First-principles data

[r2SCAN+rVV10] V7SbO20 (P1): lowest optic-mode frequency ω_opt,min = 66 cm-1, frequency of the highest optical mode at the Γ point (LO–TO splitting included) = 1076 cm-1